formula; symmetry; method; result
monoclinic V₁₂O₂₉; C2/m; r2SCAN meta-GGA; "unit cell volume 995.5 Å³; number of formula units Z 2"
CsPbI3; I4/mcm; AM05; "unit cell volume (Z = 4) 978.7 Å³; volume per atom 48.94 Å³"
orthorhombic Rb₄CsI₄Cl; Immm; PET-OMAD-S (machine-learned potential); "unit cell volume 936.4 Å³; number of formula units Z 2"
trigonal AlW₂Hf₂C₃; P3̄m1; SevenNet-l3i5 (machine-learned potential); "unit cell volume 216.4 Å³; number of formula units Z 2; volume per atom 13.53 Å³"
tetragonal Hf₃Si; P4₂/n; r2SCAN meta-GGA; "unit cell volume 633.3 Å³; number of formula units Z 8"
tetragonal NbZrO₄; P4/mmm; r2SCAN meta-GGA; "unit cell volume 63.68 Å³; number of formula units Z 1"
orthorhombic Si₂CN₄; Aea2; r2SCAN+rVV10; "unit cell volume 366.5 Å³; number of formula units Z 4"
cubic Ba₄Te₃S; Pm3̄m; DFT (PBEsol); "unit cell volume 316.5 Å³; number of formula units Z 1"